According to r2SCAN, GaMn6V5 [Immm] has a cell volume V (24 atoms) of 320.6 Å³ and a volume per atom of 13.36 Å³.
According to PBE, WC-type HfN has a cell volume V of 24.26 Å³ and a number of formula units Z of 1.
According to r2SCAN+rVV10, C9H14BrNO [Cc] has a volume of the conventional unit cell (Z = 4) of 876.7 Å³ and a volume per atom of 8.430 Å³.
At the PBEsol level, CaOS [Imm2] shows a cell volume V (6 atoms) of 106.1 Å³.
At the PBEsol level, Ge3N8Si3 [C2] shows a volume of the conventional unit cell of 292.2 Å³ and a number of atoms in the cell of 28.
At the r2SCAN level, N2SrZn2 [P2/m] shows a unit cell volume (5 atoms) of 74.26 Å³.
According to r2SCAN+rVV10, MgNiZnZr [F-43m] has a cell volume V (16 atoms) of 254.1 Å³.
According to HSE06, BiNa3S4 [I-43m] has a unit cell volume (16 atoms) of 381.0 Å³.
At the PBEsol level, MgNb2Ni3 [P4/mmm] shows a cell volume V of 82.25 Å³ and a number of atoms in the cell of 6.
At the r2SCAN level, CrMnNbNiTi [Pm] shows a volume of the unit cell of 552.8 Å³ and a number of formula units Z of 8.
According to r2SCAN, La4O27Ti2W7 [P321] has a unit-cell volume (Z = 2) of 1051 Å³ and a volume per atom of 13.14 Å³.
At the r2SCAN level, PtCu6 [R-3] shows a conventional cell volume (hexagonal axes) of 253.9 Å³ and a number of atoms in the cell of 21.
According to MACE-MPA-0 (machine-learned potential), Ge4S5Sn2Te [Pm] (remark: doubtful: it relaxed to a cell whose proportions differ from the given one's by over 8%) has a unit-cell volume of 310.2 Å³ and a number of formula units Z of 1.
At the PBEsol level, Cu8GaIn3Sc2Ti2 [I4/mmm] shows a conventional cell volume of 493.4 Å³ and a number of formula units Z of 2.
At the PBEsol level, AgAu2Pd3 [Amm2] shows a unit cell volume of 188.3 Å³ and a number of formula units Z of 2.
According to r2SCAN+rVV10, Ga2HfI6 [P21/c] has a unit cell volume of 657.5 Å³ and a number of atoms in the cell of 18.
According to r2SCAN, CaS3SrZn [Cmcm] has a unit cell volume of 560.9 Å³ and a number of atoms in the cell of 24.
At the PBEsol level, NiPdSi [Amm2] shows a unit cell volume of 225.6 Å³ and a number of formula units Z of 6.
According to r2SCAN, Al2GdNi [Cmcm] has a cell volume (16 atoms) of 288.3 Å³ and a volume per atom of 18.02 Å³.
According to PET-MAD-S 1.6 (machine-learned potential), delta-AuSn [P63/mmc] has a unit cell volume (4 atoms) of 91.90 Å³.
According to WC, Mg3Ru [P63/mmc] has a cell volume (8 atoms) of 140.2 Å³.
According to r2SCAN+D3(BJ), As4O3S [P1] has a volume of the unit cell (8 atoms) of 149.8 Å³.
At the r2SCAN+rVV10 level, Be12NaNi [Fm-3c] shows a unit cell volume (Z = 8) of 1112 Å³ and a volume per atom of 9.930 Å³.
At the PET-OMat-S (machine-learned potential) level, Co4CuNi2Pt3 [Cm] shows a unit cell volume (20 atoms) of 251.2 Å³.